Zn<sub>7</sub>Se<sub>5</sub>Te<sub>2</sub> (R3m); DFT-PBEsol; frequency of the lowest Γ-point optical mode (negative values denote imaginary frequencies) 25.67 1/cm; direction-averaged lattice contribution to the thermal conductivity at 300 K 10.35 W/m·K; 300 K lattice thermal conductivity (LTC) transverse to the c axis 11.00 W/m·K; mean κ<sub>lat</sub> of the monoisotopic crystal at T = 300 K 10.74 W/m·K
L12-ordered Pt<sub>3</sub>Ni, shear strain of +4.5% between the [110] and [001] directions; DFT-PBEsol; frequency of the lowest Γ-point optical mode (negative values denote imaginary frequencies) 115.6 1/cm
InScCu<sub>4</sub> (F-43m); DFT (r2SCAN); frequency of the lowest Γ-point optical mode (negative values denote imaginary frequencies) 108.4 1/cm
LuAl (Pm-3m), +1.6% strain applied along the [001] axis; DFT (r2SCAN) (remark: doubtful: the differences between the cells may be largely numerical noise or rounding); frequency of the lowest Γ-point optical mode (negative values denote imaginary frequencies) 228.4 1/cm